Simulation summary

Ag2SiO3 (silver metasilicate) [P212121]; r2SCAN meta-GGA; cell volume (Z = 4) 322.3 Å³
Mg2ScTaO6 [R3]; HSE06 hybrid DFT; volume of the unit cell (hexagonal axes) 329.0 Å³; number of atoms in the cell 30; volume per atom 10.97 Å³
Tl2HfBr6 (thallium hafnium bromide) [C2/m]; PET-MAD-S 1.6 (machine-learned potential); cell volume V (18 atoms) 595.0 Å³; volume per atom 33.05 Å³
In2AlN3 [I-4m2]; DFT (PBEsol); unit cell volume 162.9 Å³; number of atoms in the cell 12; volume per atom 13.58 Å³
Gd2MgGe2 [P4/mbm]; r2SCAN meta-GGA; unit cell volume 229.5 Å³; number of formula units Z 2
ordered Al0.25Ga0.75N [Pmm2]; BEEF-vdW; volume of the unit cell (8 atoms) 92.56 Å³
Li2CeBiS4 [P2/m]; r2SCAN meta-GGA; unit cell volume 176.5 Å³; number of atoms in the cell 8; volume per atom 22.06 Å³
CuFe2GaTe4 [I-42m]; r2SCAN+rVV10; cell volume (16 atoms) 434.4 Å³; volume per atom 27.15 Å³
Hf2GeN4 [I-42d]; r2SCAN+D3(BJ); volume of the unit cell (28 atoms) 353.2 Å³
BaAl4Se7 [Pc]; r2SCAN-L; unit-cell volume 638.4 Å³; number of atoms in the cell 24; volume per atom 26.60 Å³
ZrGe2O6 [P-31m]; MACE-MPA-0 (machine-learned potential); unit cell volume (Z = 1) 97.95 Å³
Sr3SnN [C2/m]; r2SCAN+rVV10; volume of the unit cell (20 atoms) 596.4 Å³; volume per atom 29.82 Å³
MgCo6P4 [P-6m2]; PET-OMat-S (machine-learned potential); volume of the conventional unit cell 125.1 Å³; number of formula units Z 1
Ta4MnFe3 [P4/mmm]; r2SCAN meta-GGA; cell volume 114.4 Å³; number of formula units Z 1
weissbergite (thallium antimony disulfide) [P-1]; SCAN; unit cell volume 441.3 Å³; number of atoms in the cell 16
Mo3Zn [Pm-3n]; PET-OMat-S (machine-learned potential); unit cell volume (8 atoms) 121.4 Å³
NaIO4 (sodium metaperiodate) [P21/c]; DFT (PBEsol); unit cell volume 155.0 Å³; number of atoms in the cell 12
NbSiC2 [P3m1]; DFT (PBEsol); volume of the unit cell 145.7 Å³; number of atoms in the cell 12
HgGaS2Cl [Cmc21]; r2SCAN+rVV10; volume of the unit cell (Z = 4) 475.4 Å³
NiIr2 [Immm]; r2SCAN meta-GGA; cell volume V 78.24 Å³; number of atoms in the cell 6
Ba2Hg5In [Pmmn]; r2SCAN meta-GGA; cell volume (16 atoms) 493.4 Å³
ZnCdO2 [P4/mmm]; DFT (PBE); cell volume 48.59 Å³; number of formula units Z 1; volume per atom 12.15 Å³
AgSbP14 [Pnma]; r2SCAN meta-GGA; conventional cell volume 1429 Å³; number of formula units Z 4
Cs3KAu2P2 [Pm]; PET-MAD-S 1.6 (machine-learned potential); volume of the unit cell 268.1 Å³; number of formula units Z 1